Calculated properties

1. SnRbBr2F (P21/m): r2SCAN+rVV10 mean Bader charge (Rb) 0.87 e, mean Bader charge (Sn) 1.28 e, mean Bader charge (Br) -0.68 e, mean Bader charge (F) -0.80 e